First-principles data

According to MACE-MPA-0 (machine-learned potential), cadmium zinc telluride (CdZnTe$_{2}$) [P-4m2, tetragonal] has a cell volume of 265.1 Å³, a number of atoms in the cell of 8 and a volume per atom of 33.14 Å³.
At the DFT-r2SCAN level, zirconium tantalum nitride (ZrTaN) [P4/nmm, tetragonal] shows a cell volume of 86.76 Å³ and a number of atoms in the cell of 6.